r2SCAN predicts that MnPt9Sb2 in P4/mmm has a theoretical energy band gap of 0.0 eV.